Calculated properties

At the HSE06 level, MgCd6S7 (R3m, no. 160) shows a cell volume V (hexagonal axes, Z = 3) of 1055 Å³. According to r²SCAN, LaCr3Sn (P4/nmm) has a cell volume (Z = 2) of 211.1 Å³. At the PBE level, ZrMo3Fe3Sn6 (Cmm2) shows a volume of the conventional unit cell of 481.5 Å³ and a number of atoms in the cell of 26. At the HSE06 level, BaZrN2 (R-3m, no. 166) shows a unit cell volume (hexagonal axes, 12 atoms) of 188.6 Å³. According to r2SCAN+U+rVV10, Ni18O17(OH)2 (R-3m, no. 166) has a unit cell volume (hexagonal axes) of 1035 Å³, a number of formula units Z of 3 and a volume per atom of 8.850 Å³. According to optB86b-vdW, HBr phase III has a unit cell volume of 173.0 Å³ and a number of atoms in the cell of 8. At the r²SCAN level, ScMgAg (Pnma, no. 62) shows a unit cell volume of 248.5 Å³, a number of formula units Z of 4 and a volume per atom of 20.71 Å³. At the WC level, B-Nb2O5 shows a unit cell volume (28 atoms) of 335.5 Å³ and a volume per atom of 11.98 Å³.